r2SCAN+U run on CuMoO4 (C2/c) finished: net moment = 0.00 μB/formula unit